formula  space group  method  energy above hull (E_hull) [meV atom⁻¹]  E_coh [eV per atom]  volumetric mass density [g/cm³]  E_form (SOC) [eV per atom]
Li2Pb3HfS6  C2/m  r²SCAN  60  4.12  6.16  -1.079